Ti4Fe2As3 [No. 38], (131) facet by r2SCAN (remark: on the FeAs side of (131), next to Ti) → DFT-r2SCAN reaction barrier for H2 dissociation from the adsorbed molecular precursor 0.07 eV, H2 dissociation TS energy (r2SCAN) -0.33 eV
Ti5Se4 [No. 87], (110) facet by r2SCAN (remark: on (110), next to Ti) → DFT-r2SCAN reaction barrier for H2 dissociation from the adsorbed molecular precursor 0.69 eV, r2SCAN E_act for surface dissociation of H2 (gas-phase initial state) 0.486 eV, E_FS(H2 dissociation, adjacent fragments, r²SCAN) 0.30 eV, H2 dissociation TS energy (r2SCAN) 0.49 eV
HoGa2 [No. 74], (103) facet by r2SCAN (remark: on (103), next to Ga and Ho) → DFT-r2SCAN reaction barrier for H2 dissociation from the adsorbed molecular precursor 0.24 eV, H2 dissociation TS energy (r2SCAN) 0.00 eV, E_FS(H2 dissociation, adjacent fragments, r²SCAN) -0.65 eV
Ce2Ni5C3 [P4/mbm], (001) surface by r2SCAN (remark: on the Ni4C3 side of (001), next to Ni) → DFT-r2SCAN reaction barrier for H2 dissociation from the adsorbed molecular precursor 0.01 eV, E_FS(H2 dissociation, adjacent fragments, r²SCAN) -0.40 eV, H2 dissociation TS energy (r2SCAN) -0.16 eV